r2SCAN predicts that AgAsSeO6 [P312] has a mean electron mass of 0.39 m_e.
r2SCAN+D4 gives C22H14N2O2S [C2/c] (remark: doubtful) a mean electron mass of 3.83 m_e.
r2SCAN gives FeNa2Se2 [Ibam] a mean electron mass of 3.80 m_e.
r2SCAN+rVV10 gives C12H12O2S [P1] a mean electron mass of 6.30 m_e.